First-principles data

r2SCAN meta-GGA gives K₃ZrIr₂O₉ (space group P6₃/mmc) (300 K) a lattice thermal conductivity within one 100 nm grain (a) of 2.7 W/(m K), a lattice thermal conductivity within one 100 nm grain (b) of 2.7 W/(m K) and a lattice thermal conductivity within one 100 nm grain (c) of 3.2 W/(m K).